Calculated properties

AlPTe4 [P-42c] by r²SCAN+rVV10 -> mean Al on-site force constant 141 N/m, mean P on-site force constant 180 N/m, mean Te on-site force constant 96 N/m